Computed values

Within r2SCAN+U+rVV10, the iron gallium chloride FeGa2Cl6 in C2/c is found to have a mean Bader charge (Fe) of 1.34 e, a mean Bader charge (Ga) of 1.13 e and a mean Bader charge (Cl) of -0.60 e.

Within r2SCAN+rVV10, the magnesium manganese chloride MgMnCl4 in P2/m is found to have a volume of 22.2 Å³ per atom.